{"formula": "cubic BN", "sg": "Fm-3m", "xc": "rev-vdW-DF2", "volume of the conventional unit cell [Å³]": 43.12, "number of atoms in the cell": 8}
{"formula": "Ga3As2Sb", "sg": "I-4m2", "xc": "DFT-LDA", "volume of the conventional unit cell (12 atoms) [Å³]": 288.2}
{"formula": "monoclinic RbTlCu4Cl4I2", "sg": "Pm", "xc": "DFT (PBEsol)", "volume of the conventional unit cell [Å³]": 302.1, "number of formula units Z": 1}
{"formula": "Li2AgLaBr6", "sg": "R3", "xc": "r²SCAN+rVV10", "volume of the conventional unit cell (hexagonal axes, 30 atoms) [Å³]": 819.9}
{"formula": "olivine LiFeAsO4", "sg": "Pnma", "xc": "DFT (PBEsol)", "volume of the conventional unit cell [Å³]": 308.9, "number of formula units Z": 4, "volume per atom [Å³]": 11.03}
{"formula": "TiO2-II", "sg": "Pbcn", "xc": "PET-MAD-S 1.6 (machine-learned potential)", "volume of the conventional unit cell [Å³]": 122.7, "number of atoms in the cell": 12, "volume per atom [Å³]": 10.22}
{"formula": "tetragonal Zn5Se2Te3", "sg": "I-4m2", "xc": "LAK", "volume of the conventional unit cell [Å³]": 549.7, "number of formula units Z": 2}
{"formula": "cubic Co4InO8", "sg": "F-43m", "xc": "r²SCAN+U", "volume of the conventional unit cell [Å³]": 546.5, "number of atoms in the cell": 52}
{"formula": "tetragonal WRu2", "sg": "I4_1/amd", "xc": "r²SCAN+rVV10", "volume of the conventional unit cell [Å³]": 341.3, "number of atoms in the cell": 24, "volume per atom [Å³]": 14.22}
{"formula": "tetragonal Mg2AgAlS4", "sg": "I-4", "xc": "r2SCAN meta-GGA", "volume of the conventional unit cell [Å³]": 350.0, "number of formula units Z": 2}
{"formula": "hexagonal CePdP", "sg": "P6_3/mmc", "xc": "r2SCAN meta-GGA", "volume of the conventional unit cell (Z = 2) [Å³]": 122.9}
{"formula": "orthorhombic InAuO", "sg": "Cmme", "xc": "DFT (PBE)", "volume of the conventional unit cell [Å³]": 259.1, "number of formula units Z": 4}
{"formula": "cubic BiRhS", "sg": "P2_13", "xc": "DFT (PBE)", "volume of the conventional unit cell [Å³]": 239.8, "number of atoms in the cell": 12, "volume per atom [Å³]": 19.98}
{"formula": "trigonal BaTlO6I", "sg": "P312", "xc": "r2SCAN meta-GGA", "volume of the conventional unit cell (9 atoms) [Å³]": 150.5, "volume per atom [Å³]": 16.72}
{"formula": "rhombohedral Ga5N2As3", "sg": "R3m", "xc": "r2SCAN meta-GGA", "volume of the conventional unit cell (hexagonal axes) [Å³]": 539.3, "number of formula units Z": 3}
{"formula": "monoclinic Pd2Au3", "sg": "C2/m", "xc": "r2SCAN meta-GGA", "volume of the conventional unit cell (Z = 2) [Å³]": 164.4}
{"formula": "triclinic Fe2GaV3O12", "sg": "P-1", "xc": "r²SCAN+U", "volume of the conventional unit cell [Å³]": 461.9, "number of atoms in the cell": 36}
{"formula": "tetragonal GaAlN2", "sg": "I-42d", "xc": "PET-OMAD-S (machine-learned potential)", "volume of the conventional unit cell (16 atoms) [Å³]": 174.8}
{"formula": "tetragonal CuCo2O3", "sg": "I4/mmm", "xc": "DFT (PBE)", "remark": "not the ground state", "volume of the conventional unit cell [Å³]": 118.2, "number of atoms in the cell": 12}
{"formula": "monoclinic In2Al2N3P", "sg": "Cm", "xc": "PET-OMat-S+D3(BJ) (machine-learned potential)", "volume of the conventional unit cell (Z = 2) [Å³]": 241.7}
{"formula": "tetragonal Sr4SSe3", "sg": "P4/mmm", "xc": "PET-OMAD-S (machine-learned potential)", "volume of the conventional unit cell [Å³]": 231.7, "number of formula units Z": 1}
{"formula": "orthorhombic Cs2ZnGeS4", "sg": "Fddd", "xc": "r²SCAN+rVV10", "volume of the conventional unit cell [Å³]": 1924, "number of formula units Z": 8, "volume per atom [Å³]": 30.06}
{"formula": "cubic Nb3WCo8Al4", "sg": "Pm-3m", "xc": "DFT (PBEsol)", "volume of the conventional unit cell [Å³]": 202.6, "number of atoms in the cell": 16}
{"formula": "rhombohedral Sc2ZrRe3Os2", "sg": "R-3m", "xc": "r2SCAN meta-GGA", "volume of the conventional unit cell (hexagonal axes, 72 atoms) [Å³]": 1245}